| compound | space group | functional | effective hole mass parallel to b [m₀] | effective hole mass 13° away from the [10$\bar{1}$] direction [m₀] | effective hole mass 19° away from the [101] direction [m₀] |
|---|---|---|---|---|---|
| F3 V1 | No. 15 | r2SCAN+U | 7.0 | 7.1 | 9.7 |